formula; space group; functional; remark; mixing energy relative to La₃AlN and Y₃AlN in the Pm-3m structure [meV/atom]
AlYLa₂N; P4/mmm; hybrid DFT (HSE06); doubtful: it includes the strain energy of another functional's geometry; 26.25